Computed values

RbCoZrSe3 in P2_1/m by r2SCAN+rVV10 -> nearest neighbours (Co–Se) 2.41 Å, nearest neighbours (Zr–Se) 2.64 Å, nearest neighbours (Rb–Se) 3.35 Å
SrAg2SnBr6 in R-3 by r2SCAN+rVV10 -> nearest neighbours (Ag–Br) 2.85 Å, nearest neighbours (Sn–Br) 2.96 Å, nearest neighbours (Sr–Br) 3.04 Å
U3PuN4 in Cmmm by r2SCAN meta-GGA -> nearest neighbours (U–N) 2.40 Å, nearest neighbours (Pu–N) 2.51 Å
Rb2Ba2IrO6 in C2/m by r2SCAN meta-GGA -> nearest neighbours (Ir–O) 1.96 Å, nearest neighbours (Ba–O) 2.62 Å, nearest neighbours (Rb–O) 2.79 Å
Mg4NiAg2 in R-3m by r2SCAN meta-GGA -> nearest neighbours (Mg–Ag) 2.68 Å, nearest neighbours (Mg–Ni) 2.76 Å
Tl3Ce3HfS8 in R-3m by r2SCAN+rVV10 -> nearest neighbours (Hf–S) 2.58 Å, nearest neighbours (Ce–S) 2.82 Å, nearest neighbours (Tl–S) 3.20 Å
HfZr2Ni4Bi2Sb2 in I-42m by r2SCAN meta-GGA -> nearest neighbours (Hf–Ni) 2.54 Å, nearest neighbours (Ni–Bi) 2.63 Å, nearest neighbours (Ni–Sb) 2.64 Å, nearest neighbours (Zr–Ni) 2.64 Å
NaFeAs2O7 in C2 by r2SCAN+U -> nearest neighbours (As–O) 1.67 Å, nearest neighbours (Fe–O) 1.99 Å, nearest neighbours (Na–O) 2.23 Å
Ca6AuIn3 in P2_1/m by r2SCAN meta-GGA -> nearest neighbours (Ca–Au) 2.98 Å, nearest neighbours (Ca–In) 3.15 Å, nearest neighbours (In–In) 3.23 Å
Ag3MnCl7 in Cm by r2SCAN+U+rVV10 -> nearest neighbours (Mn–Cl) 2.30 Å, nearest neighbours (Ag–Cl) 2.48 Å
Ag3SnF8 in C222 by r2SCAN meta-GGA -> nearest neighbours (Sn–F) 1.97 Å, nearest neighbours (Ag–F) 2.12 Å
BaYPt2 in P4/mmm by r2SCAN meta-GGA -> nearest neighbours (Y–Pt) 2.96 Å, nearest neighbours (Ba–Pt) 3.40 Å